## La3Ir0.5Nb0.5O7 (Cmcm), randomly substituted solid solution
r2SCAN results
mean nearest neighbour distances (Ir–O): 1.98 Å
mean nearest neighbour distances (Nb–O): 2.00 Å

## Ni0.75Cu2.25Pt (Pm-3m), randomly substituted solid solution
r2SCAN results
mean nearest neighbour distances (Ni–Ni): 2.54 Å
mean nearest neighbour distances (Ni–Cu): 2.60 Å
mean nearest neighbour distances (Ni–Pt): 2.59 Å
mean nearest neighbour distances (Cu–Cu): 2.60 Å
mean nearest neighbour distances (Cu–Pt): 2.60 Å

## W0.85Zr0.15S2 (R3m), randomly substituted solid solution
r²SCAN+rVV10 results
mean nearest neighbour distances (W–S): 2.41 Å
mean nearest neighbour distances (Zr–S): 2.53 Å

## Pb0.756Sn0.244Se (Fm-3m), randomly substituted solid solution
r²SCAN+rVV10 results
mean nearest neighbour distances (Pb–Se): 3.07 Å
mean nearest neighbour distances (Sn–Se): 3.02 Å